- disodium oxide (Na2O) (R-3m): PBEsol unit cell volume (hexagonal axes, 18 atoms) 298.1 Å³, volume per atom 16.56 Å³
- Ta2Se5 (C2/m): r2SCAN+rVV10 unit cell volume 1287 Å³, number of atoms in the cell 56, volume per atom 22.99 Å³
- Ir8Li3HgGe4 (I4/mmm): PBEsol unit cell volume 439.3 Å³, number of formula units Z 2
- TlGa11Sb12 (P3m1): r2SCAN+rVV10 unit cell volume (24 atoms) 698.9 Å³, volume per atom 29.12 Å³
- CsKBr2 (P-3m1): PBE unit cell volume 174.8 Å³, number of formula units Z 1
- ScGaAl2 (P4/mmm): r2SCAN unit cell volume 67.28 Å³, number of formula units Z 1, volume per atom 16.82 Å³
- InSbSSe2 (P3m1): r2SCAN+rVV10 unit cell volume (Z = 1) 127.2 Å³, volume per atom 25.44 Å³
- BaScLiSSe2 (Cmcm): PET-MAD-S 1.6 (machine-learned potential) unit cell volume (Z = 4) 566.6 Å³
- CoNiIr2 (Cm): r2SCAN unit cell volume 100.7 Å³, number of atoms in the cell 8
- Eu2Pa2O7 (Fd-3m): r2SCAN unit cell volume 1390 Å³, number of formula units Z 8
- Cu2CdGeSe2Te2 (P1): PET-MAD-S 1.6 (machine-learned potential) unit cell volume 206.4 Å³, number of atoms in the cell 8, volume per atom 25.80 Å³
- VWTi2C4 (R-3m): PBEsol unit cell volume (hexagonal axes) 232.1 Å³, number of atoms in the cell 24
- Hg2Cd3SeS4 (I-4m2): r2SCAN unit cell volume 526.0 Å³, number of formula units Z 2
- TaVPd2Si4 (P4/mmm): HSE06 unit cell volume (Z = 1) 109.9 Å³
- YAsTe (Pnma): r2SCAN+rVV10 unit cell volume (Z = 4) 301.3 Å³
- SrAuZnSi2 (I-4m2): SCAN unit cell volume (10 atoms) 188.2 Å³